Calculated properties

Formula; Space group; System; Method; 900 K Seebeck coefficient when doped to 1e+18 carriers per cubic centimeter [μV K⁻¹]; 900 K Seebeck coefficient when doped to 1e+19 carriers per cubic centimeter [μV K⁻¹]; 900 K Seebeck coefficient when doped to 1e+20 carriers per cubic centimeter [μV K⁻¹]; 900 K Seebeck coefficient when doped to 1e+21 carriers per cubic centimeter [μV K⁻¹]
Ta2PdSe6; C2/m; holes; HSE06 with spin–orbit coupling; -10; -10; -6; 6
Ba6SnNb4O18; R-3m; holes; r²SCAN with spin–orbit coupling; 830; 632; 433; 233